DFT results

We ran r2SCAN on monoclinic SrB3O7H3 [P21/c] and found that its formation energy from the elements is -2.29 eV atom⁻¹.
We ran PBEsol on Ge7S2SeTe4 [R3m] and found that its formation energy from the elements is -0.15 eV atom⁻¹.
We ran SG4 on rhombohedral Cd2SnPbSe4 [R3m] (remark: doubtful: it includes the strain energy of another functional's geometry) and found that its formation energy from the elements is -0.47 eV atom⁻¹.
When cubic Ta3SiN4 [Pm-3m] is calculated with r2SCAN, the formation energy from the elements is -0.53 eV atom⁻¹.
When KAg2AmTe4 [I4mm] is calculated with r2SCAN+rVV10, the formation energy from the elements is -0.78 eV atom⁻¹.
When Sc2InYN4 [C2/m] is calculated with LDA (remark: doubtful: it includes the strain energy of another functional's geometry), the formation energy from the elements is -1.87 eV atom⁻¹.
In the lab, IrHf (phase not stated) shows a formation enthalpy of -196.1 kJ/mol (crystal structure not reported). When tetragonal IrHf [P4/mmm] is calculated with optB88-vdW, the formation energy from the elements is -0.94 eV atom⁻¹.
When hexagonal Nb2Ba5O9 [P63/mmc] is calculated with r2SCAN, the formation energy from the elements is -2.96 eV atom⁻¹.
We ran HSE06 on InB3P2Sb2 [P-4m2] and found that its formation energy from the elements is 0.17 eV atom⁻¹.
When orthorhombic SnCuCs3Te4 [P212121] is calculated with r2SCAN, the formation energy from the elements is -0.82 eV atom⁻¹.
We ran r2SCAN+rVV10 on C12H10Li2N4O10 [P21/m] and found that its formation energy from the elements is -0.71 eV atom⁻¹.
We ran r2SCAN+D4 on hexagonal ReK2H9 [P-62m] and found that its formation energy from the elements is -0.34 eV atom⁻¹.